Crystal & Symmetry & Functional & B_RPA [GPa] \\
\hline
Os2Ce & No. 227 & the RPA on the bulk modulus (on r2SCAN's orbitals) & 262 \\
SnPt5Si & No. 123 & the RPA on the bulk modulus (on r2SCAN's orbitals) & 223 \\